First-principles data

TlCu₂GaSe₄ (I4̄2m) by r2SCAN → volume of the conventional unit cell 378.9 Å³, number of atoms in the cell 16, volume per atom 23.68 Å³
CsBrF (I4/mmm) by HSE06 → volume of the conventional unit cell 380.7 Å³, number of atoms in the cell 12
Ag₅As (R32) by PBEsol → volume of the conventional unit cell (hexagonal axes, Z = 3) 305.6 Å³, volume per atom 16.98 Å³
Hg3SeTe2 (P3m1) by MS2 → volume of the conventional unit cell 196.0 Å³, number of formula units Z 1
CaGaSiH (P3m1) by PBEsol+D3 → volume of the conventional unit cell 65.12 Å³, number of atoms in the cell 4
ZrTiMoO6 (Cm) by PBEsol → volume of the conventional unit cell 188.4 Å³, number of atoms in the cell 18
PuZnGa (Imma) by r2SCAN → volume of the conventional unit cell (12 atoms) 229.4 Å³
Fe₃Co₈Ni₂ (C2/m) by PBEsol → volume of the conventional unit cell 274.8 Å³, number of formula units Z 2, volume per atom 10.57 Å³
LiGeF₃ (R3m) by PBEsol → volume of the conventional unit cell (hexagonal axes, 15 atoms) 199.4 Å³
SrGa₂H₂ (P3̄m1) by r²SCAN-L → volume of the conventional unit cell 77.68 Å³, number of formula units Z 1, volume per atom 15.54 Å³
cristobalite-type BAsO₄ by PBEsol → volume of the conventional unit cell (12 atoms) 139.3 Å³
Sr₄Co₂In₂O₉ (Fmmm) by PBE+U → volume of the conventional unit cell 1089 Å³, number of formula units Z 4
HfSiO₄ (I4₁md) by r2SCAN → volume of the conventional unit cell 242.8 Å³, number of formula units Z 4
ordered W₀.₅Mo₀.₅O₃ (P2₁) by PET-MAD-S 1.6 (machine-learned potential) (remark: doubtful: this method may have relaxed the cell to another structure than the given one) → volume of the conventional unit cell (16 atoms) 219.0 Å³, volume per atom 13.69 Å³
Pd₂CuSn₄ (R3̄m) by HSE12 → volume of the conventional unit cell (hexagonal axes, 21 atoms) 434.0 Å³
ordered Sc₀.₇₅Al₀.₂₅N (P4/mmm) by PET-OMAD-S+D3(BJ) (machine-learned potential) → volume of the conventional unit cell (8 atoms) 82.24 Å³
KBa₅Po(BO₃)₃ (Iba2) by HSE06 → volume of the conventional unit cell (152 atoms) 2886 Å³
CoSn-type RhPb by PET-MAD (a learned potential that was trained on r²SCAN), at its own relaxed structure and not DFT's → volume of the conventional unit cell 126.2 Å³, number of atoms in the cell 6
Tl2Cu2SnS4 (Ibam) by r2SCAN → volume of the conventional unit cell (Z = 4) 830.2 Å³, volume per atom 23.06 Å³
BaSrZrSnO6 (F-43m) by PBEsol → volume of the conventional unit cell 561.2 Å³, number of formula units Z 4
La₄As₂O₉ (P1) by r²SCANh → volume of the conventional unit cell (15 atoms) 297.8 Å³
NiCu₆ (C2/m) by MACE-MPA-0 (machine-learned potential) → volume of the conventional unit cell (Z = 2) 165.9 Å³
NiBe (Pm3̄m) by PBEsol → volume of the conventional unit cell 17.25 Å³, number of atoms in the cell 2
cubic Rb₂Se by r2SCAN → volume of the conventional unit cell (Z = 4) 522.1 Å³
Sn4CdHg3S8 (P-3m1) by r2SCAN → volume of the conventional unit cell 422.4 Å³, number of atoms in the cell 16
ScInGaN₃ (P3m1) by TM → volume of the conventional unit cell 67.22 Å³, number of atoms in the cell 6, volume per atom 11.20 Å³
As3Ga2AlN6 (Cm) by SevenNet-l3i5+D3(BJ) (machine-learned potential) → volume of the conventional unit cell 319.0 Å³, number of atoms in the cell 24, volume per atom 13.29 Å³
Ba2SeS2 (C2/m) by r2SCAN → volume of the conventional unit cell (10 atoms) 313.3 Å³
SrZrP₂O₈ (P3̄) by vdW-DF3-opt1 (remark: doubtful: this method may have relaxed the cell to another structure than the given one) → volume of the conventional unit cell (Z = 1) 161.9 Å³
Zr₂InC MAX phase by PBE+D3 → volume of the conventional unit cell 143.7 Å³, number of formula units Z 2
Nb₈Cu (I4/mmm) by PBEsol → volume of the conventional unit cell 304.1 Å³, number of atoms in the cell 18
Sc₂RhIr₄AlB₂ (Cmmm) by r2SCAN → volume of the conventional unit cell (Z = 2) 265.4 Å³